DFT results

According to r2SCAN+rVV10 shifted to the HSE06 gap, C17H16ClN3O2 (P-1) has a calculated absorption edge offset above E_g of 0.03 eV, an E_onset (direct absorption, α = 10/μm) of 2.86 eV, a direct absorption coefficient at 589 nm of 0.00 per μm and a photovoltaic efficiency limit of a 0.5 μm film from direct optical transitions of 5.9 %.

At the AM05 level, AuCu2S2 (I4/mmm) (remark: doubtful: it includes the strain energy of another functional's geometry) shows an E_form of 0.00 eV per atom.